First-principles data

| crystal | space group | system | theory | remark | result | observed |
|---|---|---|---|---|---|---|
| LaMg2N2 | P-3m1 | - | r2SCAN meta-GGA | - | mean atomic volume 14.2 Å^3/atom | - |
| BeHg$_{3}$Se$_{4}$ | I-42m, No. 121 | - | r²SCAN+rVV10 | - | calculated minimum vertical gap between the valence and conduction bands 0.28 eV | - |
| CaSi | P2$_{1}$2$_{1}$2$_{1}$, No. 19 | - | r2SCAN meta-GGA | - | energy above hull (E$_{hull}$) 84 meV atom⁻¹; cohesive energy 3.90 eV per atom; mass density 2.40 g/cm3 | CaSi (Cmcm): density 2.386 g/cm³ (X-ray) |
| Mn$_{5}$CuS$_{8}$ | F-43m, No. 216 | - | r2SCAN meta-GGA | - | electric field gradient (EFG) V$_{zz}$ at copper nuclei 0.00 ×10²¹ V/m² | - |
| Ba3CrTa2O9 | C2/m | - | r²SCAN+U | - | electric field gradient (EFG) V$_{zz}$ at chromium nuclei -4.82 ×10²¹ V/m²; EFG asymmetry parameter η at the Cr site 0.06; abs(C$_{Q}$) for Cr 17.5 MHz; highest pure quadrupole resonance frequency of chromium 8.75 MHz; electric field gradient (EFG) V$_{zz}$ at tantalum nuclei 3.75 ×10²¹ V/m²; EFG asymmetry parameter η at the Ta site 0.12 | - |
| TaMnTe$_{4}$ | P-3m1, No. 164 | - | r²SCAN+rVV10 | - | 3d orbital population per Mn atom (occupied states) 5.5; centroid of the occupied Mn 3d PDOS (E$_{F}$ = 0) -3.50 eV; 5d orbital population per Ta atom (occupied states) 4.0; centroid of the occupied Ta 5d PDOS (E$_{F}$ = 0) -2.87 eV; 5s orbital population per Te atom (occupied states) 1.9; centroid of the occupied Te 5s PDOS (E$_{F}$ = 0) -11.56 eV | - |
| NiFe$_{3}$P$_{4}$ | Pm, No. 6 | - | r2SCAN meta-GGA | - | shear modulus G 124 GPa; modulus of elasticity 296 GPa; Poisson's ratio 0.20; mass density 6.29 g/cm3; bulk modulus 162 GPa; universal anisotropy 0.10 | - |
| Cu$_{3}$Pd$_{4}$Ta | I4/mmm, No. 139 | - | r2SCAN meta-GGA | - | average Bader volume of Ta 12.6 Å^3; average Bader volume of Pd 16.0 Å^3; average Bader volume of Cu 11.7 Å^3 | - |
| ScMn$_{4}$N$_{5}$ | I4/m, No. 87 | - | r2SCAN meta-GGA | - | formation enthalpy -0.87 eV per atom | - |
| SnZrSe$_{2}$Te$_{2}$ | P3m1, No. 156 | keeping the ZrTiSe$_{2}$Te$_{2}$ lattice | r²SCAN+rVV10 | - | min. optical phonon freq. at Γ (imag. as negative) 25.35 cm^-1 | - |
| Ca$_{2}$PN$_{3}$ | Cmc2$_{1}$, No. 36 | - | WC | - | calculated E$_{gap}$ 2.24 eV | - |
| MgIrCuGa | F-43m | 193Ir Mössbauer spectrum | r2SCAN meta-GGA | - | isomer shift at Ir nuclei with respect to a metallic Ir absorber 0.44 mm/s; nuclear quadrupole splitting of Ir 0.00 mm/s | - |
| In$_{2}$TlRbSe$_{4}$ | P4/nbm, No. 125 | temperature: 600, bands: hse06, carriers: electrons, doping: 19 | AMSET without the carriers' screening of phonons (r²SCAN's bands fitted to HSE06's, with spin-orbit coupling) | - | μ$_{e}$ (AMSET, 600 K) 19 cm²/(V s); AMSET electron mobility along the second-best axis at 600 K 16 cm²/(V s); Fröhlich scattering fraction for electrons in the impurity-free crystal at 600 K 99 %; 1/τ$_{POP}$ (electrons, pure crystal, 600 K) 319.5 per ps; electron drift mobility μ computed using AMSET at a carrier density of 10¹⁹ cm⁻³ and 600 K 18 cm²/(V s); AMSET n-type conductivity at 600 K for n = 10¹⁹ cm⁻³ 29 S/cm | - |
| Cr$_{2}$YSi$_{2}$ | I4/mmm, No. 139 | - | r2SCAN meta-GGA | - | mean atomic volume 17.0 Å^3/atom | - |
| Ge$_{2}$S$_{3}$H$_{2}$ | R-3, No. 148 | +0.75% biaxial strain parallel to (0001) | SevenNet-l3i5+D3(BJ) (machine-learned potential) | doubtful: it relaxed to a cell whose proportions differ from the given one's by over 8% | E$_{strain}$ 0.134 meV atom⁻¹; mean in-plane stress σ$_{∥}$ (positive = tensile) 0.138 GPa | - |
| BaTeSe | Cc, No. 9 | - | r²SCAN+SOC | - | valence-band spin-splitting energy 9 meV; α (VB spin splitting) 0.12 eV Å; magnitude of the conduction-band spin splitting 12 meV; spin-splitting parameter α of the conduction band 0.36 eV Å | - |